crystal & space group & functional & electrons per atom (filled shells, N 2p) & band centre from the Fermi level (filled shells, N 2p) [eV] \\
\hline
AuNi₂CoN & P4/mmm, no. 123 & r²SCAN & 4.3 & -6.43 \\